Computed values

Cu5Al (P2/m); PBE; unit cell volume (6 atoms) 74.16 Å³
trigonal CsSrInCl6 (P312); PET-MAD-S 1.6 (machine-learned potential); unit cell volume 333.4 Å³; number of formula units Z 1
tetragonal RhCoP (P4/nmm); r2SCAN; unit cell volume (Z = 2) 70.50 Å³
tetragonal BaAu2In2 (I4/mmm); HSE06; unit cell volume 265.5 Å³; number of formula units Z 2
monoclinic Pd2InSb (P21/c); PBEsol; unit cell volume 304.0 Å³; number of atoms in the cell 16
rhombohedral Ti4C3N (R-3m); GFN1-xTB (tight binding); unit cell volume (hexagonal axes, 24 atoms) 232.0 Å³
orthorhombic ordered In0.5Al0.5P0.25As0.75 (Amm2); MACE-MPA-0 (machine-learned potential); unit cell volume 408.6 Å³; number of atoms in the cell 16
orthorhombic Au6CdAs (Pmm2); PBEsol; unit cell volume 139.4 Å³; number of formula units Z 1; volume per atom 17.43 Å³
cubic ordered Ba0.5Sr0.5Pd (Fm-3m); r2SCAN; unit cell volume 436.8 Å³; number of atoms in the cell 16; volume per atom 27.30 Å³
tetragonal BaRu2P2 (I4/mmm); revPBE; unit cell volume (Z = 2) 205.0 Å³
orthorhombic Sc4OSe3 (Cmmm); PBEsol; unit cell volume (Z = 2) 279.8 Å³; volume per atom 17.49 Å³
orthorhombic ordered Ge0.25Si0.75 (Pmm2); r2SCAN; unit cell volume (8 atoms) 165.8 Å³; volume per atom 20.73 Å³
Hf2TiNbO8 (P2/m); SevenNet-l3i5 (machine-learned potential); unit cell volume 145.6 Å³; number of formula units Z 1; volume per atom 12.13 Å³
rhombohedral Nd6NpO12 (R-3); r2SCAN; unit cell volume (hexagonal axes, 57 atoms) 897.2 Å³
orthorhombic LaY3Hf3N8 (Cmc21); r2SCAN; unit cell volume (Z = 4) 830.4 Å³
rhombohedral MoAl5 (R-3c); HSE12s; unit cell volume (hexagonal axes, 36 atoms) 544.5 Å³
KPO2F2 (P-4); r2SCAN; unit cell volume 182.3 Å³; number of atoms in the cell 12
BaFe2IrO6(O2) (C2/m); r2SCAN+U; unit cell volume 312.0 Å³; number of formula units Z 2
rhombohedral ordered In0.6Al0.4As0.6Sb0.4 (R3m); PET-OMat-S+D3(BJ) (machine-learned potential); unit cell volume (hexagonal axes, 30 atoms) 860.5 Å³; volume per atom 28.68 Å³
rhombohedral ordered Cd0.75Zn0.25S0.5Te0.5 (R3m); PBEsol; unit cell volume (hexagonal axes) 664.2 Å³; number of atoms in the cell 24
tetragonal Sc4AuZn3 (P4/mmm); HSEsol; unit cell volume (8 atoms) 146.7 Å³
orthorhombic BiZr4Te3 (Pmmn); r2SCAN+D4; unit cell volume 418.2 Å³; number of formula units Z 2
orthorhombic MgLaCd (Cmcm); PBEsol; unit cell volume 303.8 Å³; number of formula units Z 4
HfRhGa (Pnma); PBEsol; unit cell volume 195.7 Å³; number of atoms in the cell 12